According to r²SCAN+SOC, moly disulfide (P-6m2, hexagonal) has a spin splitting of the valence band of 0.00 meV and a spin-splitting energy ΔE (CB) of 3 meV.
At the r²SCAN+SOC level, AgZnGaTe3 (Cm) shows a spin splitting of the valence band of 9 meV, a valence-band spin-splitting strength α_v of 0.30 eV Å, a spin-splitting energy ΔE (CB) of 1 meV and a linear spin-splitting coefficient of the conduction band of 0.36 eV Å.
According to r²SCAN+SOC, CaBr2·6H2O (P321) has a spin splitting of the valence band of 2 meV and a spin-splitting energy ΔE (CB) of 0.00 meV.
According to r²SCAN+SOC, Tl2Zr(PO4)2 (P-3, trigonal) has a spin splitting of the valence band of 0.00 meV, a valence-band spin-splitting strength α_v of 0.00 eV Å, a spin-splitting energy ΔE (CB) of 0.00 meV and a linear spin-splitting coefficient of the conduction band of 0.00 eV Å.
At the r²SCAN+SOC level, C9H4Cl3IO (P-1) shows a spin splitting of the valence band of 0.00 meV, a valence-band spin-splitting strength α_v of 0.00 eV Å, a spin-splitting energy ΔE (CB) of 0.00 meV and a linear spin-splitting coefficient of the conduction band of 0.00 eV Å.
According to r²SCAN+SOC, CsNa2As (Pmmn) has a spin splitting of the valence band of 0.00 meV, a valence-band spin-splitting strength α_v of 0.00 eV Å, a spin-splitting energy ΔE (CB) of 0.00 meV and a linear spin-splitting coefficient of the conduction band of 0.00 eV Å.
According to r²SCAN+SOC, BaSrAs2 (P-62m, hexagonal) has a spin splitting of the valence band of 0.00 meV, a valence-band spin-splitting strength α_v of 0.08 eV Å and a spin-splitting energy ΔE (CB) of 0.00 meV.
According to r²SCAN+SOC, AgAs2 (P21/c) has a spin splitting of the valence band of 0.00 meV, a valence-band spin-splitting strength α_v of 0.00 eV Å, a spin-splitting energy ΔE (CB) of 0.00 meV and a linear spin-splitting coefficient of the conduction band of 0.00 eV Å.
At the r²SCAN+SOC level, C10H7BrN2O2 (P-1) shows a spin splitting of the valence band of 0.00 meV, a valence-band spin-splitting strength α_v of 0.00 eV Å, a spin-splitting energy ΔE (CB) of 0.00 meV and a linear spin-splitting coefficient of the conduction band of 0.00 eV Å.
At the r²SCAN+SOC level, Na3La2YS6 (C2/m) shows a spin splitting of the valence band of 0.00 meV, a valence-band spin-splitting strength α_v of 0.00 eV Å, a spin-splitting energy ΔE (CB) of 0.00 meV and a linear spin-splitting coefficient of the conduction band of 0.00 eV Å.
At the r²SCAN+SOC level, Li2AgCuBr4 (Pmn2_1, orthorhombic) shows a spin splitting of the valence band of 0.00 meV, a valence-band spin-splitting strength α_v of 0.08 eV Å and a spin-splitting energy ΔE (CB) of 0.00 meV.
According to r²SCAN+SOC, Pd(SO4)2·2H2O (P21/c) has a spin splitting of the valence band of 0.00 meV, a valence-band spin-splitting strength α_v of 0.00 eV Å, a spin-splitting energy ΔE (CB) of 0.00 meV and a linear spin-splitting coefficient of the conduction band of 0.00 eV Å.
According to r²SCAN+SOC, CsTlBr2 (R-3m, rhombohedral) has a spin splitting of the valence band of 0.00 meV, a valence-band spin-splitting strength α_v of 0.00 eV Å, a spin-splitting energy ΔE (CB) of 0.00 meV and a linear spin-splitting coefficient of the conduction band of 0.00 eV Å.
At the r²SCAN+SOC level, BaPb2P2 (R-3m) shows a spin splitting of the valence band of 0.00 meV, a valence-band spin-splitting strength α_v of 0.00 eV Å, a spin-splitting energy ΔE (CB) of 0.00 meV and a linear spin-splitting coefficient of the conduction band of 0.00 eV Å.
According to r²SCAN+SOC, RbLaSiTe4 (P2_1/m, monoclinic) has a spin splitting of the valence band of 0.00 meV, a valence-band spin-splitting strength α_v of 0.00 eV Å, a spin-splitting energy ΔE (CB) of 0.00 meV and a linear spin-splitting coefficient of the conduction band of 0.00 eV Å.
According to r²SCAN+SOC, C4H8Cl3NO (Cc, monoclinic) has a spin splitting of the valence band of 0.00 meV and a spin-splitting energy ΔE (CB) of 0.00 meV.
At the r²SCAN+SOC level, RbLiAg2Cl4 (I222, orthorhombic) shows a spin splitting of the valence band of 0.00 meV, a valence-band spin-splitting strength α_v of 0.08 eV Å and a spin-splitting energy ΔE (CB) of 0.00 meV.
According to r²SCAN+SOC, GeAsP (P1) has a spin splitting of the valence band of 16 meV and a spin-splitting energy ΔE (CB) of 34 meV.
At the r²SCAN+SOC level, C12H14N2O5 (P-1, triclinic) shows a spin splitting of the valence band of 0.00 meV, a valence-band spin-splitting strength α_v of 0.00 eV Å, a spin-splitting energy ΔE (CB) of 0.00 meV and a linear spin-splitting coefficient of the conduction band of 0.00 eV Å.
At the r²SCAN+SOC level, Li3Sr2C6O6N6F (P63/m) shows a spin splitting of the valence band of 0.00 meV, a valence-band spin-splitting strength α_v of 0.00 eV Å, a spin-splitting energy ΔE (CB) of 0.00 meV and a linear spin-splitting coefficient of the conduction band of 0.00 eV Å.
According to r²SCAN+SOC, IrSb3S6 (P2_1/m, monoclinic) has a spin splitting of the valence band of 0.00 meV, a valence-band spin-splitting strength α_v of 0.00 eV Å, a spin-splitting energy ΔE (CB) of 0.00 meV and a linear spin-splitting coefficient of the conduction band of 0.00 eV Å.
According to r²SCAN+SOC, C16H10BrF3N2O (P-1, triclinic) has a spin splitting of the valence band of 0.00 meV, a valence-band spin-splitting strength α_v of 0.00 eV Å, a spin-splitting energy ΔE (CB) of 0.00 meV and a linear spin-splitting coefficient of the conduction band of 0.00 eV Å.
According to r²SCAN+SOC, BaMgZn2Br8 (P-3, trigonal) has a spin splitting of the valence band of 0.00 meV, a valence-band spin-splitting strength α_v of 0.00 eV Å, a spin-splitting energy ΔE (CB) of 0.00 meV and a linear spin-splitting coefficient of the conduction band of 0.00 eV Å.
According to r²SCAN+SOC, CaPb2TeO6 (P21/c) has a spin splitting of the valence band of 0.00 meV, a valence-band spin-splitting strength α_v of 0.00 eV Å, a spin-splitting energy ΔE (CB) of 0.00 meV and a linear spin-splitting coefficient of the conduction band of 0.00 eV Å.
According to r²SCAN+SOC, Ra2ScTaO6 (Fm-3m, cubic) has a spin splitting of the valence band of 0.00 meV, a valence-band spin-splitting strength α_v of 0.00 eV Å, a conduction-band split-off energy of 0.18 eV, a spin-splitting energy ΔE (CB) of 0.00 meV and a linear spin-splitting coefficient of the conduction band of 0.00 eV Å.
According to r²SCAN+SOC, SrY2PtO6 (P2_1/c, monoclinic) has a spin splitting of the valence band of 0.00 meV, a valence-band spin-splitting strength α_v of 0.00 eV Å, a spin-splitting energy ΔE (CB) of 0.00 meV and a linear spin-splitting coefficient of the conduction band of 0.00 eV Å.
At the r²SCAN+SOC level, chromic anhydride (C2/c, monoclinic) shows a spin splitting of the valence band of 0.00 meV, a valence-band spin-splitting strength α_v of 0.00 eV Å, a spin-splitting energy ΔE (CB) of 0.00 meV and a linear spin-splitting coefficient of the conduction band of 0.00 eV Å.
According to r²SCAN+SOC, beta-calcium tetrahydroborate (P4_2/m, tetragonal) has a spin splitting of the valence band of 0.00 meV, a valence-band spin-splitting strength α_v of 0.00 eV Å, a spin-splitting energy ΔE (CB) of 0.00 meV and a linear spin-splitting coefficient of the conduction band of 0.00 eV Å.
According to r²SCAN+SOC, Ag2TaNbO6 (P2_12_12, orthorhombic) has a spin splitting of the valence band of 6 meV, a valence-band spin-splitting strength α_v of 0.14 eV Å, a spin-splitting energy ΔE (CB) of 4 meV and a linear spin-splitting coefficient of the conduction band of 0.16 eV Å.
According to r²SCAN+SOC, C12H12F5NO4Ti (P-1, triclinic) has a spin splitting of the valence band of 0.00 meV, a valence-band spin-splitting strength α_v of 0.00 eV Å, a spin-splitting energy ΔE (CB) of 0.00 meV and a linear spin-splitting coefficient of the conduction band of 0.00 eV Å.
According to r²SCAN+SOC, CaBiBS4 (C2/m, monoclinic) has a spin splitting of the valence band of 0.00 meV, a valence-band spin-splitting strength α_v of 0.00 eV Å, a spin-splitting energy ΔE (CB) of 0.00 meV and a linear spin-splitting coefficient of the conduction band of 0.00 eV Å.
At the r²SCAN+SOC level, C13H11N3O (P-1, triclinic) shows a spin splitting of the valence band of 0.00 meV, a valence-band spin-splitting strength α_v of 0.00 eV Å, a spin-splitting energy ΔE (CB) of 0.00 meV and a linear spin-splitting coefficient of the conduction band of 0.00 eV Å.